First-principles data

Calculations on Li7TaO6 (space group R3, no. 146) (biaxially strained by +1% in the (10-10) plane) with DFT (LDA) yield a calculated lowest direct bandgap of 4.596 eV.